compound & space group & method & unit-cell volume [Å³] & number of formula units Z & volume per atom [Å³] \\
\hline
monoclinic HfZr$_3$Ir$_4$Ni$_4$ & Cm, #8 & r2SCAN meta-GGA & 379.0 & 2 & 15.79 \\